First-principles data

[DFT-r2SCAN] CaRhF₆ (R3̄): average Bader charge of Ca = 1.72 e, average Bader charge of Rh = 2.06 e, average Bader charge of F = -0.63 e
[DFT-r2SCAN] Sc₃Ru₂PdGa₃ (P6̄2m): average Bader charge of Sc = 1.54 e, average Bader charge of Ru = -1.54 e, average Bader charge of Pd = -1.13 e, average Bader charge of Ga = -0.14 e